Calculated properties

[r²SCAN] Co13Ni10B6 (space group Fm-3m, #225): net magnetic moment = 23.09 μB/formula unit
[r²SCAN] HfTa3Mn2Au18 (space group I4mm, #107) (remark: doubtful; another spin order may be lower): net magnetic moment = 11.34 μB/formula unit
[GGA-PBE] HoRu3B2 (space group P6/mmm, #191) (remark: 4f moments left out): net magnetic moment = 0.00 μB/formula unit
[r²SCAN+rVV10] rhombohedral K2Sn2O3: net magnetic moment = 0.00 μB/formula unit
[r²SCAN] Ag2FeO4 (space group Pnma, #62): net magnetic moment = 0.00 μB/formula unit
[r²SCAN] Zr3Ti2Zn3 (space group Immm, #71): net magnetic moment = 1.37 μB/formula unit
[r²SCAN] LiBTeO5 (space group Cc, #9): net magnetic moment = 0.00 μB/formula unit
[GGA-PBE] NaBiRu2O6 (space group R3, #146) (remark: another spin order may be lower): net magnetic moment = 3.82 μB/formula unit
[OFR2] L12 LuPt3 (space group Pm-3m): net magnetic moment = 0.00 μB/formula unit
[HSE03] GdTe3 (space group Cmcm) (remark: other calculations of this phase find no net moment): net magnetic moment = 6.98 μB/formula unit
[r²SCAN] CaCuTeO5 (space group C2/c, #15): net magnetic moment = 0.00 μB/formula unit
[WC] TiIrAl2 (space group I4/mmm, #139) (remark: another spin order may be lower): net magnetic moment = 1.32 μB/formula unit
[r²SCAN+U] KPbNiF6 (space group P312, #149): net magnetic moment = 0.00 μB/formula unit
[r²SCAN+rVV10] W2Mo3Te6Cl6 (space group P1, #1): net magnetic moment = 0.00 μB/formula unit
[r²SCAN+rVV10] Zn4PNCl2 (space group I-42m, #121): net magnetic moment = 0.00 μB/formula unit
[GGA-PBE] CsNaBi3F11 (space group P1, #1): net magnetic moment = 0.00 μB/formula unit
[r²SCAN] ScTiPd2 (space group Fm-3m): net magnetic moment = 0.00 μB/formula unit
[DFT-LDA] FePd (space group Fddd) (remark: another spin order may be lower): net magnetic moment = 3.21 μB/formula unit
[r²SCAN] ZrTaB4 (space group R-3m): net magnetic moment = 0.00 μB/formula unit
[r²SCAN] MnFe4CoRh2 (space group P4/nmm, #129) (remark: the magnetic order is undecided): net magnetic moment = 18.83 μB/formula unit
[r²SCAN] CuSn2 (space group Fm-3m, #225): net magnetic moment = 0.00 μB/formula unit
[r²SCAN+rVV10] LiRu2Al3 (space group Cmmm, #65): net magnetic moment = 0.00 μB/formula unit
[r²SCAN] YMnCoSi2 (space group I-4m2, #119): net magnetic moment = 3.47 μB/formula unit
[SCAN] CrRuFeGa (space group F-43m, #216) (remark: another spin order may be lower): net magnetic moment = 2.93 μB/formula unit